Simulation summary

[PBEsol] InB3AsSb3 (Pmm2): conventional cell volume = 170.0 Å³, number of formula units Z = 1
[r2SCANh] Li3Ta3OS2F12 (Cmcm): unit cell volume = 1591 Å³, number of atoms in the cell = 84